Crystal & Symmetry & Method & Remark & Energy of mixing from Ba3Sc2ZrO9 and Ba3Sc2ZrS9 in the P-3m1 structure [meV/atom] \\
\hline
monoclinic ZrSc2Ba3S7O2 & C2/m & MS-PBEl & doubtful: it includes the strain energy of another functional's geometry & -48.89 \\